r²SCAN run on triclinic CuWO4 (P-1), O 1s core level, reference: IrO2, in space group 136 finished: binding energy from the valence band top = 528.83 eV, binding energy shift = -1.17 eV, initial state part of the shift = -2.23 eV, screening part of the shift = 1.07 eV
HSE06 run on BaCuP2O7 (P-1, triclinic), Cu 2p3/2 XPS peak finished: binding energy from the valence band top = 928.98 eV
HSE06 run on cristobalite-like GeSe2 (I-42d, tetragonal), Se 3d5/2 XPS peak finished: binding energy from the valence band top = 52.71 eV
r2SCAN+U run on Ba4MnRuO8 (Cmmm, orthorhombic), Ru 3d5/2 XPS peak finished: binding energy from the valence band top = 282.77 eV
HSE06 run on Hg3CdS4 (I-42m, tetragonal), S 2p3/2 XPS peak finished: binding energy from the valence band top = 160.30 eV
HSE06 run on Au2S (Pn-3m, cubic), Au 4f7/2 XPS peak finished: binding energy from the valence band top = 82.06 eV
r²SCAN run on orthorhombic BeSiN2 (Pna21), N 1s core level, reference: TiN, in space group 225 finished: binding energy from the valence band top = 395.26 eV, binding energy shift = -1.91 eV, initial state part of the shift = -3.73 eV, screening part of the shift = 1.82 eV
r²SCAN run on antimonselite (Sb2Se3), Sb 3d XPS peak, reference: antimony, in space group 166 finished: binding energy from the valence band top = 528.48 eV, binding energy shift = 0.28 eV, initial state part of the shift = -0.27 eV, screening part of the shift = 0.55 eV
HSE06 run on Ag2In2SeS3 (C2), Se 3d5/2 core level finished: binding energy from the valence band top = 52.70 eV
HSE06 run on Ca3SiO (Pnma, orthorhombic), Ca 2p3/2 XPS peak finished: binding energy from the valence band top = 345.24 eV
HSE06 run on Ba2LaNbO6 (C2/m), Nb 3d5/2 core level finished: binding energy from the valence band top = 202.93 eV
HSE06 run on CdZn3Se4 (P-43m, cubic), Cd 3d5/2 XPS peak finished: binding energy from the valence band top = 401.73 eV
r²SCAN run on hexagonal perovskite Ba5Nb4O15, Ba 3d XPS peak, reference: barium, in space group 229 finished: binding energy from the valence band top = 777.64 eV, binding energy shift = -2.86 eV, initial state part of the shift = -4.71 eV, screening part of the shift = 1.85 eV
r²SCAN run on ScAlN2 (Pmc2_1, orthorhombic), Sc 2p XPS peak, reference: scandium, in space group 194 finished: binding energy from the valence band top = 397.93 eV, binding energy shift = -0.37 eV, initial state part of the shift = -2.42 eV, screening part of the shift = 2.06 eV
HSE06 run on MgC2 (P4_2/mnm, tetragonal), C 1s XPS peak finished: binding energy from the valence band top = 280.31 eV
HSE06 run on 3R-MoSe2 (R3m), Mo 3d5/2 core level finished: binding energy from the valence band top = 227.03 eV